Calculated properties

With hybrid DFT (HSE06), we obtain for a Se-site vacancy (V$_{\mathrm{Se}}$) in ordered Hg$_{0.5}$Cd$_{0.5}$Se$_{0.5}$S$_{0.5}$ [R3m, #160] (remark: further charges may be stable) a charge-state transition level (0/2+) referenced to the VBM of 0.67 eV and a charge-state transition level (0/2+) under the CBM of 0.03 eV.
With DFT (r2SCAN), we obtain for SrAu4Bi [F-43m] a Sr 4d projected DOS at the Fermi level (states/eV per Sr atom) of 0.21, an Au 5d projected DOS at the Fermi level (states/eV per Au atom) of 0.067, a Bi 6s projected DOS at the Fermi level (states/eV per Bi atom) of 0.062 and a Bi 6p projected DOS at the Fermi level (states/eV per Bi atom) of 0.64.
With r2SCAN+rVV10 shifted to the HSE06 gap, we obtain for Ag$_{2}$MgGeSe$_{4}$ [I-4, #82] a zero-frequency electronic refractive index of 2.61, a high-frequency dielectric constant ε$_{∞}$ of 6.79, a refractive index at 589 nm of 2.98, a Δn (long-wavelength limit) of 0.031, a birefringence value (Δn) at λ = 589 nm of 0.096 and a photon energy at which the direct absorption coefficient reaches 1 μm⁻¹ of 1.72 eV.
With r2SCAN+rVV10, we obtain for Cs$_{2}$Tl$_{2}$TeSe$_{2}$ [C2/m, #12] a conduction-band effective mass along b of 0.31 m0, an electron effective mass along an axis tilted 21 degrees from [101] of 0.67 m0 and an electron effective mass along an axis tilted 7 degrees from [10−1] of 2.1 m0.
With rev-vdW-DF2, we obtain for orthorhombic NdFeO$_{3}$ (remark: 4f moments left out) a spin magnetic moment of Fe of 3.52 μB. Experiment gives it an ordered moment of 4.57 μB (orthorhombic perovskite, powder, for Fe, neutron diffraction).
Calculations on RhPb$_{2}$ [I4/mcm, #140] with DFT (r2SCAN) yield a shear modulus of elasticity of 33.5 GPa, an E-modulus of 89.7 GPa, a Poisson's ratio σ of 0.34, a calculated density of 12.9 g/cm³, a hydrostatic bulk modulus of 92.0 GPa and an elastic anisotropy index Aᵁ of 0.51.
Calculations on MoPt2-type WPt$_{2}$ (biaxially strained by +2% in the (001) plane) with PBEsol+SOC yield a near-Fermi-level density of states (DOS, window half-width ≈ 0.2 eV) of 0.577 states/eV per atom and a mean carrier speed at the Fermi energy of 5.102 10⁵ m/s.
With DFT (r2SCAN), we obtain for ordered Mg$_{0.25}$Hg$_{0.25}$Zn$_{0.5}$S [I-4, #82] a K$_{0}$ of 68 GPa.